Simulation summary

Co2GeNi2Si in P-6m2 by PET-OMat-S (machine-learned potential) => volume of the unit cell 67.52 Å³, number of formula units Z 1, volume per atom 11.25 Å³
Ga3Sb3Sc10 in P-62m by PBEsol => volume of the unit cell 339.5 Å³, number of formula units Z 1
Ti3Ir2CoAl3 in P-62m by PBEsol => volume of the unit cell (9 atoms) 129.6 Å³
Mg3Ag2Se4 in P-43m by PBE+D3(BJ) => volume of the unit cell 230.3 Å³, number of atoms in the cell 9
Ir2Ta in Fd-3m by mBEEF => volume of the unit cell (24 atoms) 366.4 Å³
low cristobalite (silica) by Vashishta (force field) => volume of the unit cell 162.6 Å³, number of atoms in the cell 12
Cs2InBiCl6 in Fm-3m by SevenNet-0+D3(BJ) (machine-learned potential) => volume of the unit cell 1449 Å³, number of atoms in the cell 40, volume per atom 36.23 Å³
Hf2V2SiGe in Fmm2 by MACE-MPA-0 (machine-learned potential) => volume of the unit cell 390.9 Å³, number of formula units Z 4
GeMg2Ni4O8 in I4/mmm by PBEsol => volume of the unit cell (30 atoms) 284.1 Å³, volume per atom 9.470 Å³
Cr11Si24W in F222 by r2SCANh => volume of the unit cell 1672 Å³, number of formula units Z 4, volume per atom 11.61 Å³
S4SiTl2Zn in C2/m by PBE => volume of the unit cell (16 atoms) 378.8 Å³
PdTe4Zr in P-3m1 by PBEsol => volume of the unit cell (6 atoms) 159.1 Å³, volume per atom 26.52 Å³
Chevrel-phase CeMo6Se8 in R-3 by r2SCAN => volume of the unit cell (hexagonal axes) 949.9 Å³, number of formula units Z 3
CSiZr4 in Imma by PBEsol => volume of the unit cell 469.0 Å³, number of atoms in the cell 24
Rh2TiZn in Fm-3m by rMS-RPBEl => volume of the unit cell (Z = 4) 222.5 Å³
L21 Co2GeNi by PBEsol => volume of the unit cell 176.1 Å³, number of atoms in the cell 16
Al3Ba3Ge2SiZn6 in C2 by r2SCAN => volume of the unit cell (30 atoms) 648.9 Å³
Al2GeTe in I-42d by r2SCAN => volume of the unit cell 428.1 Å³, number of atoms in the cell 16, volume per atom 26.76 Å³
Si2Sn in P3m1 by LDA => volume of the unit cell 142.1 Å³, number of atoms in the cell 6
AsCrP2TaW in Cm by LDA => volume of the unit cell (24 atoms) 341.3 Å³
ScSn2Y in Amm2 by SevenNet-0 (machine-learned potential) => volume of the unit cell 208.6 Å³, number of atoms in the cell 8
F4HgSr in P4/mmm by r2SCAN => volume of the unit cell (6 atoms) 91.65 Å³
MoO10P2Zr in P4/n by r2SCAN+rVV10 => volume of the unit cell (28 atoms) 331.2 Å³
InNi2 in P-3m1 by mBEEF => volume of the unit cell (6 atoms) 80.52 Å³